Calculated properties

Task: estimate the DFT-HSE06 result for Mg2NiAuN (P4/mmm).
Answer: calculated VBM–CBM gap 0.00 eV